Formula, Space group, Case, Theory, Remark, Result
beta-Ga2O3, C2/m, Li on Ga's site next to S on O's site, PBE0, Li_Ga–S_O(+4) has rearranged away from the named sites, E(+4/+2) - E_VBM 2.67 eV
C20H18Fe3N4O18, P-1, -, r2SCAN+rVV10, -, mean Bader effective charge QB of N -0.84 e; mean Bader effective charge QB of H 0.50 e; mean Bader effective charge QB of Fe 1.59 e; mean Bader effective charge QB of C 0.62 e; mean Bader effective charge QB of O -1.27 e
amorphous O0.6667Hf0.1667Si0.1667, -, "Co_Si defect, site-to-site average", HSE, this method failed its lab check; a learned potential made the glass, E(−2/−3) - E_VBM 5.60 eV; E_CBM - E(−2/−3) 0.34 eV; E(+1/−1) - E_VBM 1.23 eV; E_CBM - E(+1/−1) 4.71 eV
Li2CN2, I4/mmm, holes, r2SCAN + SOC, -, peak thermoelectric power factor per relaxation time at room temperature 15 ×10¹⁰ W/(m K² s); peak thermoelectric power factor per relaxation time at 600 K 38 ×10¹⁰ W/(m K² s); peak thermoelectric power factor per relaxation time at 900 K 62 ×10¹⁰ W/(m K² s)